Computed values

TaNb3As2P2 (space group Pmm2) | PET-MAD-S 1.6 (machine-learned potential) | unit cell volume: 133.8 Å³ | number of formula units Z: 1
AlHf4N3 (space group P63/mmc) | DFT (r2SCAN) | unit cell volume: 217.8 Å³ | number of atoms in the cell: 16
Ta-Co-Ir-Al compound TaCoIrAl5 (space group P1) | DFT (PBEsol) | unit cell volume: 344.4 Å³ | number of atoms in the cell: 24
Sr-La-Cu compound SrLa2Cu6 (space group P6/mmm) | DFT (r2SCAN) | unit cell volume: 189.1 Å³ | number of atoms in the cell: 9
zirconium niobium nitride (Zr2NbN) (space group P63/mmc) | PET-OMAD-S (machine-learned potential) | unit cell volume: 131.3 Å³ | number of atoms in the cell: 8
In4BPAs4 (space group Imm2) | PET-MAD-S 1.6 (machine-learned potential) | unit cell volume (20 atoms): 489.1 Å³
PdPtSbP (space group P3m1) | DFT (PBE) | unit cell volume (4 atoms): 76.63 Å³
Cd2ZnS2Se (space group P3m1) | DFT (PBE) | unit cell volume (Z = 1): 151.3 Å³
AgCuInGaTe4 (space group I-4) | PET-OMAD-S (machine-learned potential) | unit cell volume: 477.8 Å³ | number of formula units Z: 2 | volume per atom: 29.86 Å³
W3B2 (space group Cmmm) | DFT (PBEsol) | unit cell volume (10 atoms): 113.7 Å³
orthorhombic dysprosium chromite | DFT (r2SCAN) | unit cell volume (20 atoms): 217.4 Å³
Sn2Cd2Se3Te (space group Pm) | hybrid DFT (HSE06) | unit cell volume (8 atoms): 259.7 Å³